Formula & Symmetry & Theory & Result \\
\hline
hexagonal Ni2In & - & DFT-PBE & unit-cell volume (6 atoms) 84.96 Å³ \\
MgCd4O5 & P3m1, #156 & DFT (r2SCAN) & volume of the conventional unit cell (20 atoms) 308.6 Å³ \\
SnSiO4 & Pmma & rigid-ion Morse (force field) & volume of the conventional unit cell 268.7 Å³; number of formula units Z 2; volume per atom 22.39 Å³ \\
Ti2VC2 & C2/m, #12 & DFT (r2SCAN) & unit cell volume 230.2 Å³; number of atoms in the cell 20 \\
lead zirconate titanate 50/50 & P4/mmm, #123 & DFT-PBE & unit cell volume 135.9 Å³; number of atoms in the cell 10 \\
C14 FeBe2 & P6_3/mmc, #194 & DFT (r2SCAN) & cell volume 103.4 Å³; number of atoms in the cell 12 \\
In2AlGaO6 & Cm, #8 & rev-vdW-DF2 & volume of the unit cell (20 atoms) 251.1 Å³ \\
HfTa4W2C7 & R3m, #160 & PET-OMat-S (machine-learned potential) & volume of the conventional unit cell (hexagonal axes) 469.1 Å³; number of atoms in the cell 42 \\
CBrN & Pmmn & HSE06+D3 & cell volume 143.7 Å³; number of atoms in the cell 6 \\
V5Pb & Cmmm, #65 & DFT-PBEsol & volume of the conventional unit cell (Z = 2) 174.3 Å³ \\
LuTaO4 & P21 & DFT (r2SCAN) & conventional cell volume (12 atoms) 139.4 Å³ \\
Na2NiRhF8 & Cmmm, #65 & r2SCAN+U & volume of the conventional unit cell (Z = 2) 314.4 Å³ \\
CaLa3Mg5 & P4/nmm, #129 & DFT (r2SCAN) & unit cell volume 2190 Å³; number of atoms in the cell 72 \\
Cd6HgS6Se & R3m, #160 & Stillinger-Weber (force field) & volume of the unit cell (hexagonal axes, 42 atoms) 1061 Å³ \\
VS2 & P-3m1 & DFT (LDA) & unit cell volume (Z = 1) 46.30 Å³; volume per atom 15.43 Å³ \\
scandium orthoaluminate & R3c, #161 & hybrid DFT (HSE06) & unit cell volume (hexagonal axes, Z = 6) 293.4 Å³ \\
Pb2STe & R-3m, #166 & SCAN & cell volume V (hexagonal axes) 360.8 Å³; number of atoms in the cell 12; volume per atom 30.07 Å³ \\
Tb4AlTe3 & P2/c, #13 & r2SCAN+rVV10 & cell volume V (16 atoms) 464.0 Å³ \\
Cr2InB2 & Cmmm, #65 & DFT-PBEsol & unit cell volume (10 atoms) 105.7 Å³ \\
Zn2GePbAs4 & I-42m, #121 & DFT (r2SCAN) & cell volume (Z = 2) 391.8 Å³; volume per atom 24.49 Å³ \\
Ra8Hg4Sn3Bi & P4/mmm & DFT (r2SCAN) & cell volume V 658.4 Å³; number of atoms in the cell 16; volume per atom 41.15 Å³ \\
Mg6SeSTe4 & Cm, #8 & DFT-PBEsol & unit-cell volume 561.3 Å³; number of formula units Z 2 \\
CdZnTe2 & P3m1, #156 & DFT (LDA) & volume of the unit cell 118.3 Å³; number of formula units Z 1; volume per atom 29.58 Å³ \\
V3Se4 & P6_3/m, #176 & DFT (r2SCAN) & volume of the conventional unit cell (14 atoms) 266.6 Å³ \\